Calculated properties

| crystal | symmetry | system | functional | remark | result |
|---|---|---|---|---|---|
| CuBe2BS4 | I-42m | temperature: 300 | Boltzmann equation in the hybrid HSE06 | - | mean lattice thermal conductivity in HSE06 at 300 K 21.3 W/(m K); lattice thermal conductivity in its worst direction at 300 K by the Boltzmann equation in HSE06 20.72 W/(m K); ratio of the best direction's lattice thermal conductivity to the worst's at 300 K by the Boltzmann equation in HSE06 1.08; mean width of the phonons, as a share of their frequency, at 300 K by the Boltzmann equation in HSE06 0.81 %; share of the lattice thermal conductivity that is tunnelling between modes at 300 K by the Boltzmann equation in HSE06 0.97 % |
| CuMgP2O7 | P21/c | temperature: 300 | Boltzmann equation in the hybrid HSE06 | without scattering by spins | mean lattice thermal conductivity in HSE06 at 300 K 3.54 W/(m K); lattice thermal conductivity in its worst direction at 300 K by the Boltzmann equation in HSE06 2.00 W/(m K); ratio of the best direction's lattice thermal conductivity to the worst's at 300 K by the Boltzmann equation in HSE06 2.51 |
| KAgV2Te2O12 | Cc | temperature: 300 | Boltzmann equation in the hybrid HSE06 | - | mean lattice thermal conductivity in HSE06 at 300 K 1.2 W/(m K); lattice thermal conductivity in its worst direction at 300 K by the Boltzmann equation in HSE06 1.03 W/(m K); ratio of the best direction's lattice thermal conductivity to the worst's at 300 K by the Boltzmann equation in HSE06 1.26; mean width of the phonons, as a share of their frequency, in HSE06 at 300 K 3.9 %; share of the lattice thermal conductivity that is tunnelling between modes at 300 K by the Boltzmann equation in HSE06 58.50 % |